Q: What does r²SCAN give for a Sn substitutional on Si (Sn_Si) in amorphous Si42.86N57.14 (at.%) (average over sites) (remark: the same calculation in HSE06 failed its lab check in oxides; a learned potential made the glass)?
A: The transition level above valence band (+1/0) is -0.12 eV, the transition level above valence band (0/-1) is 2.03 eV, the transition level above valence band (-1/-2) is 1.81 eV and the transition level above valence band (0/-2) is 1.92 eV.

Task: estimate the r2SCAN with HSE06 band edges result for a F substitutional on N (F_N) in α-GaN (remark: further charges may be stable).
Answer: transition level above valence band (+2/0) 2.65 eV and transition level below conduction band (+2/0) 0.54 eV